DFT results

* CoTe₂O₅ (Pnma, orthorhombic): r2SCAN+U bulk modulus B 52 GPa
* CoFrCl₃ (P6₃/mmc, hexagonal): r2SCAN+U+rVV10 bulk modulus B 22 GPa